Simulation summary

Compound & Symmetry & Theory & Remark & Electron effective mass m* [m_e] \\
\hline
Cs3SO4F & P-43m & MGGAC & - & 0.52 \\
rhombohedral Hg1 In4 S1 Sb4 & R3m, no. 160 & HISS & - & 0.05 \\
rhombohedral Ba1 Cd1 O2 & R3̄m, no. 166 & GGA-PBEsol & - & 0.27 \\
NaIBr2 & R-3m & TASK & - & 0.62 \\
triclinic C₁₅H₁₉ClN₂OS & P1̄, no. 2 & r2SCAN+rVV10 & - & 4.80 \\
orthorhombic K1 O6 Sb1 W1 & Ima2, no. 46 & r²SCAN & - & 2.10 \\
tetragonal Al1 Na1 Te4 Zn2 & I4̄2m, no. 121 & r²SCAN & - & 0.16 \\
orthorhombic F1 Nb5 O12 & Pmma, no. 51 & r²SCAN & - & 0.70 \\
triclinic Ag1 Mg1 O3 S1 V1 & P1, no. 1 & GGA-PBEsol & - & 2.33 \\
tetragonal Hf1 Nb1 O4 & I4₁md, no. 109 & r²SCAN & - & 1.70 \\
rhombohedral Au1 Ba2 N1 & R3m, no. 160 & mTASK & - & 0.45 \\
monoclinic Br4 Ca1 Ga2 & C2/m, no. 12 & r2SCAN+rVV10 & - & 0.62 \\
CaHgPH & R-3m & HSE12 & doubtful & 0.28 \\
monoclinic Hf1 Pb1 S4 Tl2 & C2/c, no. 15 & r2SCAN+rVV10 & - & 0.32 \\
tetragonal Br1 I4 Li5 & I4/mmm, no. 139 & r²SCAN & - & 0.35 \\
rhombohedral B2 O6 Rb1 U1 & R3̄, no. 148 & r2SCAN+U & - & 2.20 \\
orthorhombic Cd3 Hg1 S4 & Amm2, no. 38 & LDA & - & 0.10 \\
tetragonal Cd1 Sb4 Sn2 Zn1 & I4̄, no. 82 & HSE06 + spin-orbit coupling & - & 0.02 \\
orthorhombic antimony sulfide bromide (SbSBr) & Pnma, no. 62 & r2SCAN+rVV10 & - & 0.48 \\
rhombohedral Al1 Ga2 In2 N5 & R3m, no. 160 & HISS & - & 0.23 \\
orthorhombic Ba1 Ca1 Mg4 P4 & Cmme, no. 67 & GGA-PBEsol & - & 0.27 \\
Ba3SnP4 & Pnma & r2SCAN+rVV10 & - & 0.64 \\
rhombohedral Cs3 S3 Sb1 & R3m, no. 160 & TASK & - & 0.90 \\
CaSnSb2O8 & C2/m & vdW-DF-cx & doubtful: the gap is so narrow that the bands may be inverted & 0.19 \\
AgZnF6 & R-3 & r²SCAN & - & 3.30 \\
orthorhombic Hf1 Li2 Rb2 Te4 & C222, no. 21 & r2SCAN+rVV10 & - & 1.10 \\
tetragonal magnesium wolframate (MgWO₄) & I4₁/a, no. 88 & GGA-PBEsol & - & 1.55 \\
CsAmMo2O8 & Pccm & r²SCAN & - & 8.70 \\
orthorhombic Ba1 Cs1 F6 Ti1 & Imma, no. 74 & r2SCAN+U & - & 10.00 \\
tetragonal Ge2 S8 Si1 Sn1 & P4̄, no. 81 & GGA-PBEsol & - & 0.56 \\
tetragonal O11 Pb9 Ti1 & P4, no. 75 & r2SCAN+rVV10 & - & 0.49 \\
rhombohedral Eu1 I6 Rb4 & R3̄c, no. 167 & r2SCAN+rVV10 & - & 0.37 \\